| compound | method | remark | high-frequency dielectric constant | static relative permittivity |
|---|---|---|---|---|
| a-B$_{0.32}$Ge$_{0.23}$Zr$_{0.23}$Si$_{0.22}$O$_{1.84}$ | r²SCAN+rVV10 | a learned potential made the glass | 2.83 | 7.38 |
| amorphous hafnium scandium aluminum oxynitride (Sc/(Hf+Sc+Al) = 0.3, Al/(Hf+Sc+Al) = 0.1, N/(N+O) = 0.31) | r²SCAN+rVV10 | a learned potential made the glass | 5.10 | 21.7 |
| a-Zr$_{0.67}$La$_{0.25}$Ta$_{0.08}$O$_{1.915}$ | r²SCAN+rVV10 | a learned potential made the glass | 4.57 | 25.2 |
| a-Ge$_{0.08}$As$_{0.39}$Te$_{0.53}$ | r²SCAN+rVV10 | a learned potential made the glass | 17.9 | 35.6 |
| a-As–Se (10 at.% As and 90 at.% Se) | r²SCAN+rVV10 | a learned potential made the glass | 7.56 | 9.41 |
| a-As$_{0.38}$Te$_{0.26}$Se$_{0.36}$ | r²SCAN+rVV10 | a learned potential made the glass | 10.7 | 16.9 |
| amorphous hafnium lanthanum silicon barium oxynitride (La/(Hf+La+Si+Ba) = 0.28, Si/(Hf+La+Si+Ba) = 0.08, Ba/(Hf+La+Si+Ba) = 0.06, N/(N+O) = 0.14) | r²SCAN+rVV10 | a learned potential made the glass | 4.41 | 20.5 |
| a-In$_{0.51}$Sn$_{0.49}$O$_{1.75}$ | r²SCAN+rVV10 | a learned potential made the glass | 4.48 | 16.6 |
| a-Ge$_{0.07}$Se$_{0.68}$S$_{0.25}$ | r²SCAN+rVV10 | a learned potential made the glass | 6.38 | 7.41 |
| amorphous Sn63Ga27W10 oxide | r²SCAN+rVV10 | a learned potential made the glass | 4.10 | 13.7 |
| amorphous hafnium yttrium oxynitride (Y/(Hf+Y) = 0.47, N/(N+O) = 0.1) | r²SCAN+rVV10 | a learned potential made the glass | 4.41 | 21.6 |
| amorphous La75Mg25 oxynitride with 13% N | r²SCAN+rVV10 | a learned potential made the glass | 4.51 | 26.2 |